Zn₄La₃Sr [No. 123] was studied in r2SCAN meta-GGA, where its reflectivity for light of wavelength 450 nm equals 63 %, its reflectivity for light of wavelength 550 nm equals 64 %, its reflectivity for light of wavelength 633 nm equals 58 % and its reflectivity for light of wavelength 650 nm equals 58 %.
Within r2SCAN meta-GGA, AuPtRhTi [No. 119] is found to have a reflectivity for light of wavelength 450 nm of 65 %, a reflectivity for light of wavelength 550 nm of 57 %, a reflectivity for light of wavelength 633 nm of 58 % and a reflectivity for light of wavelength 650 nm of 58 %.
MgY₃C₃ [No. 51] was studied in r2SCAN+rVV10, where its reflectivity for light of wavelength 450 nm equals 36 %, its reflectivity for light of wavelength 550 nm equals 31 %, its reflectivity for light of wavelength 633 nm equals 35 % and its reflectivity for light of wavelength 650 nm equals 37 %.
Ga₄CuRh₃La₂ [No. 115] was studied in r2SCAN meta-GGA, where its reflectivity for light of wavelength 450 nm equals 54 %, its reflectivity for light of wavelength 550 nm equals 59 %, its reflectivity for light of wavelength 633 nm equals 55 % and its reflectivity for light of wavelength 650 nm equals 55 %.